First-principles data

When a (10-1)-oriented surface of scandium sesquiselenide in C2/m (top layer Sc₂Se₃, then Sc₂Se₃) is calculated with r2SCAN meta-GGA, the E_surf is 0.48 J m⁻². We ran r²SCAN+rVV10 on ZnBrCl in Pmm2 and found that its convex hull distance ΔE_hull is 8 meV/atom, its cohesive energy (E_coh) is 2.70 eV atom⁻¹ and its crystallographic density D_x is 3.85 g/cm³. When Zr4CuInC2 in P-6m2 is calculated with r2SCAN meta-GGA, the atomic volume is 17.1 Å^3/atom. We ran PBEsol+DMFT on NbRu₃B in Pm-3m and found that its maximum long-time d-shell magnetic moment in the paramagnetic phase is 0.054 Bohr magnetons, its maximum instantaneous local moment of a d shell is 1.706 Bohr magnetons and its quasiparticle mass enhancement 1/Z is 1.178. When AuCu₄Ag in F-43m is calculated with PET-OMat-S (machine-learned potential), the lowest ω_opt(Γ) (< 0 if imaginary) is 51.56 cm⁻¹. We ran r2SCAN meta-GGA on SrPdSn₄ in Cmcm and found that its ε_2^inter(3 eV) is 10 and its ε_2^inter(5 eV) is 5.6. When dolomite-type BaTi(BO3)2 in R-3 is calculated with r²SCAN with independent particles and HSE06's gap, at 589 nm, the Δn at 589 nm (for hν < direct E_g) is 0.124 and the n at 589 nm (for ħω < direct E_g) is 1.92. We ran r2SCAN meta-GGA on the 193Ir Mössbauer spectrum of LaIrB in Cmce and found that its Ir Mössbauer isomer shift with respect to iridium metal is 1.73 mm/s. We ran MS2 on CaCu5-type lanthanum pentanickel and found that its E_f is -0.21 eV atom⁻¹. In experiments on it, the formation enthalpy is -158.9 kJ/mol (CaCu5 type). When Cd5I8 in P2/m is calculated with r²SCAN+rVV10, the compression modulus is 13 GPa. When Y₃Cu₂Al₄ in C2/m is calculated with r2SCAN meta-GGA, the shortest Cu–Al bond length is 2.52 angstrom, the shortest Y–Al bond length is 2.95 angstrom and the shortest Y–Cu bond length is 3.03 angstrom. When Nb₄AlC₂S in P-6m2 is calculated with r2SCAN meta-GGA, the V_zz(Al) is -4.51 ×10²¹ V/m², the asymmetry parameter of the electric field gradient at Al is 0.00, the abs(C_Q) for Al is 16.0 MHz, the highest-frequency Al NQR line is 4.80 MHz, the V_zz(C) is 0.31 ×10²¹ V/m² and the asymmetry parameter of the electric field gradient at C is 0.00. When GaSiF₅ in Immm is calculated with r2SCAN meta-GGA, the hole effective mass along [100] is 0.85 m_0 and the b-axis hole effective mass is 16 m_0. We ran r²SCAN shifted to the HSE06 gap on Ag₂CuAlO₄ in P2/m and found that its calculated blueshift of the absorption onset from the bandgap is 0.57 eV, its threshold energy for direct absorption of 10 per micrometer is 2.06 eV, its direct contribution to the absorption coefficient at 589 nm is 13 per μm and its ideal solar cell efficiency for a 0.5 μm thick absorber with direct absorption only is 15.4 %. We ran r2SCAN meta-GGA on a dilute In impurity in Zr₅Pb₃S in P6₃/mcm (remark: it replaces Pb) and found that its heat of solution ΔH_sol at the solubility limit is -0.16 eV and its solute relaxation volume is -1.5 Å³ per solute atom. We ran r²SCAN+rVV10 on YScO₃ (100) on a Cu₃VSe₄ (110) substrate and found that its work of separation W_sep is 1.08 J m⁻², its minimum distance across the interface d_min is 1.86 angstrom and its interfacial dipole energy is -0.0536 eV.